DFT results

Task: estimate the r²SCAN shifted to the HSE06 gap result for K3CoH6 (space group Pnma).
Answer: direct absorption edge (α = 1 μm⁻¹) 4.42 eV, calculated energy difference ΔE (absorption onset minus band gap) 0.16 eV, direct absorption edge (α = 10 μm⁻¹) 6.14 eV, direct-transition absorption coefficient α(589 nm) 0.00 per μm and theoretical maximum power conversion efficiency of a 0.5 μm thick solar cell from direct absorption 0.0 %